Within DFT-r2SCAN, La<sub>2</sub>RhRuO<sub>8</sub> [P-1, #2] is found to have an elastic constant (C45) of -3.9 GPa, an elastic constant (C46) of 10.5 GPa and an elastic constant (C56) of 12.9 GPa.